r2SCAN+rVV10 predicts that amorphous Zr61Hf39 oxide (remark: a learned potential made the glass) has an ε<sub>∞</sub> of 4.65 and a relative permittivity ε<sub>r</sub> (static) of 22.7.

r2SCAN+rVV10 gives (Ta<sub>2</sub>O<sub>5</sub>)<sub>0.6</sub>(La<sub>2</sub>O<sub>3</sub>)<sub>0.23</sub>(Al<sub>2</sub>O<sub>3</sub>)<sub>0.17</sub> glass (remark: a learned potential made the glass) an ε<sub>∞</sub> of 4.02 and a relative permittivity ε<sub>r</sub> (static) of 18.9.

r2SCAN+rVV10 predicts that (Al<sub>2</sub>O<sub>3</sub>)<sub>0.66</sub>(Y<sub>2</sub>O<sub>3</sub>)<sub>0.34</sub> glass (remark: a learned potential made the glass) has an ε<sub>∞</sub> of 3.20 and a relative permittivity ε<sub>r</sub> (static) of 13.4.

r2SCAN+rVV10 predicts that amorphous Al50Si50 oxynitride with 38% N (remark: a learned potential made the glass) has an ε<sub>∞</sub> of 3.15 and a relative permittivity ε<sub>r</sub> (static) of 7.51.

r2SCAN+rVV10 predicts that (Al<sub>2</sub>O<sub>3</sub>)<sub>0.408</sub>(SiO<sub>2</sub>)<sub>0.493</sub>(BaO)<sub>0.099</sub> glass (remark: a learned potential made the glass) has an ε<sub>∞</sub> of 2.60 and a relative permittivity ε<sub>r</sub> (static) of 7.23.

r2SCAN+rVV10 predicts that (Al<sub>2</sub>O<sub>3</sub>)<sub>0.285</sub>(HfO<sub>2</sub>)<sub>0.54</sub>(Nb<sub>2</sub>O<sub>5</sub>)<sub>0.175</sub> glass (remark: a learned potential made the glass) has an ε<sub>∞</sub> of 4.03 and a relative permittivity ε<sub>r</sub> (static) of 16.6.

r2SCAN+rVV10 predicts that (SiO<sub>2</sub>)<sub>0.824</sub>(K<sub>2</sub>O)<sub>0.176</sub> glass (remark: a learned potential made the glass; the cells have voids) has an ε<sub>∞</sub> of 2.17 and a relative permittivity ε<sub>r</sub> (static) of 6.12.

r2SCAN+rVV10 predicts that Si<sub>44</sub>Se<sub>56</sub> glass (remark: a learned potential made the glass) has an ε<sub>∞</sub> of 5.68 and a relative permittivity ε<sub>r</sub> (static) of 7.37.

r2SCAN+rVV10 predicts that (SiO<sub>2</sub>)<sub>0.694</sub>(Al<sub>2</sub>O<sub>3</sub>)<sub>0.176</sub>(ZrO<sub>2</sub>)<sub>0.129</sub> glass (remark: a learned potential made the glass; the cells have voids) has an ε<sub>∞</sub> of 2.49 and a relative permittivity ε<sub>r</sub> (static) of 5.99.

r2SCAN+rVV10 predicts that Ge<sub>50</sub>Si<sub>11</sub>S<sub>39</sub> glass (remark: a learned potential made the glass) has an ε<sub>∞</sub> of 11.6 and a relative permittivity ε<sub>r</sub> (static) of 15.4.

r2SCAN+rVV10 gives amorphous Al59La41 oxide (remark: a learned potential made the glass) an ε<sub>∞</sub> of 3.40 and a relative permittivity ε<sub>r</sub> (static) of 14.6.

r2SCAN+rVV10 gives amorphous Zn62In20Ga13Sn5 oxide (remark: a learned potential made the glass) an ε<sub>∞</sub> of 4.25 and a relative permittivity ε<sub>r</sub> (static) of 14.6.

r2SCAN+rVV10 gives Ge<sub>37</sub>Se<sub>63</sub> glass (remark: a learned potential made the glass) an ε<sub>∞</sub> of 7.21 and a relative permittivity ε<sub>r</sub> (static) of 11.6.

r2SCAN+rVV10 predicts that (TiO<sub>2</sub>)<sub>0.435</sub>(SiO<sub>2</sub>)<sub>0.388</sub>(Nb<sub>2</sub>O<sub>5</sub>)<sub>0.176</sub> glass (remark: a learned potential made the glass) has an ε<sub>∞</sub> of 3.82 and a relative permittivity ε<sub>r</sub> (static) of 14.7.

r2SCAN+rVV10 predicts that (La<sub>2</sub>O<sub>3</sub>)<sub>0.722</sub>(Ta<sub>2</sub>O<sub>5</sub>)<sub>0.13</sub>(ZrO<sub>2</sub>)<sub>0.148</sub> glass (remark: a learned potential made the glass) has an ε<sub>∞</sub> of 4.26 and a relative permittivity ε<sub>r</sub> (static) of 24.7.

r2SCAN+rVV10 predicts that 80TeO<sub>2</sub>-15Li<sub>2</sub>O-5Nb<sub>2</sub>O<sub>5</sub> glass (mol%) (remark: a learned potential made the glass) has an ε<sub>∞</sub> of 4.23 and a relative permittivity ε<sub>r</sub> (static) of 22.4.

r2SCAN+rVV10 predicts that amorphous Sn46In27Hf16Ga11 oxide (remark: a learned potential made the glass) has an ε<sub>∞</sub> of 4.24 and a relative permittivity ε<sub>r</sub> (static) of 16.2.

r2SCAN+rVV10 gives Ge<sub>20</sub>As<sub>30</sub>Te<sub>50</sub> glass (at.%) (remark: a learned potential made the glass) an ε<sub>∞</sub> of 15.3 and a relative permittivity ε<sub>r</sub> (static) of 24.6.

r2SCAN+rVV10 gives Ge<sub>20</sub>As<sub>26</sub>Se<sub>54</sub> glass (remark: a learned potential made the glass) an ε<sub>∞</sub> of 7.66 and a relative permittivity ε<sub>r</sub> (static) of 10.2.

r2SCAN+rVV10 gives (HfO<sub>2</sub>)<sub>0.514</sub>(La<sub>2</sub>O<sub>3</sub>)<sub>0.215</sub>(Al<sub>2</sub>O<sub>3</sub>)<sub>0.174</sub>(BaO)<sub>0.097</sub> glass (remark: a learned potential made the glass) an ε<sub>∞</sub> of 3.86 and a relative permittivity ε<sub>r</sub> (static) of 19.5.

r2SCAN+rVV10 predicts that Ga<sub>28</sub>Ge<sub>28</sub>Se<sub>44</sub> glass (remark: a learned potential made the glass) has an ε<sub>∞</sub> of 11.6 and a relative permittivity ε<sub>r</sub> (static) of 19.8.

r2SCAN+rVV10 predicts that amorphous Hf69Si31 oxide (remark: a learned potential made the glass) has an ε<sub>∞</sub> of 3.67 and a relative permittivity ε<sub>r</sub> (static) of 13.6.

r2SCAN+rVV10 gives amorphous Hf36Sc26Zr23Al15 oxide (remark: a learned potential made the glass) an ε<sub>∞</sub> of 4.32 and a relative permittivity ε<sub>r</sub> (static) of 20.2.

r2SCAN+rVV10 gives (In<sub>2</sub>O<sub>3</sub>)<sub>0.726</sub>(Ga<sub>2</sub>O<sub>3</sub>)<sub>0.16</sub>(SnO<sub>2</sub>)<sub>0.113</sub> glass (remark: a learned potential made the glass) an ε<sub>∞</sub> of 4.39 and a relative permittivity ε<sub>r</sub> (static) of 16.7.